[DFT (r2SCAN)] CaMgPtGa (C2/m): permittivity at 633 nm (ε1) = -7.9, permittivity at 633 nm (ε2) = 12
[DFT (r2SCAN)] Sc3Ru3Ge2P (P-62m): permittivity at 633 nm (ε1) = 9.7, permittivity at 633 nm (ε2) = 19
[DFT (r2SCAN)] SrAg5 (P6/mmm): permittivity at 633 nm (ε1) = -15, permittivity at 633 nm (ε2) = 6.4
[r2SCAN+rVV10] LaZnBi2 (P4/nmm): permittivity at 633 nm (ε1) = 4.1, permittivity at 633 nm (ε2) = 28
[DFT (r2SCAN)] Ca3Zn2Ge2 (C2/m): permittivity at 633 nm (ε1) = 6.5, permittivity at 633 nm (ε2) = 20
[DFT (r2SCAN)] YRhInAl4 (P4/mmm): permittivity at 633 nm (ε1) = 5.0, permittivity at 633 nm (ε2) = 18
[DFT (r2SCAN)] Ca2Pt2Ga3Sn (Cm): permittivity at 633 nm (ε1) = -1.4, permittivity at 633 nm (ε2) = 16
[DFT (r2SCAN)] Ca4MgAg (P4/mmm): permittivity at 633 nm (ε1) = -9.6, permittivity at 633 nm (ε2) = 4.1